DFT results

We ran HSE06 on N on In's site in In2AlN3 [Cmc21] and found that its (2+/+) double donor level above the valence band is 1.10 eV, its (2+/+) double donor level below the conduction band is 0.96 eV, its (+/0) donor level above the valence band is 1.20 eV and its (+/0) donor level below the conduction band is 0.86 eV.
When a vacancy on the Sr sublattice in Sr2ZnSbP [P2_1/m] (atomic position 2e: 0.19, 0.25, 0.4) is calculated with HSE06, the (0/2-) transition level above the valence band is 0.16 eV and the (0/2-) transition level below the conduction band is 0.83 eV.
When Si incorporated on the P sublattice in alpha-ZnP2 [P4_32_12] (8b site (0.18, 0.7, 0.44)) is calculated with DD-RSH-CAM, the (+/0) donor level above the valence band is 0.27 eV, the (+/0) donor level below the conduction band is 1.89 eV, the (0/-) acceptor level above the valence band is 0.84 eV and the (0/-) acceptor level below the conduction band is 1.31 eV.
We ran r²SCAN+rVV10 with HSE06 band edges on Se vacancy in Cd5TeSe4 [P3m1] (site 1a at 0 0 0.12) (remark: further charges may be stable) and found that its (2+/0) transition level above the valence band is 0.19 eV and its (2+/0) transition level below the conduction band is 0.67 eV.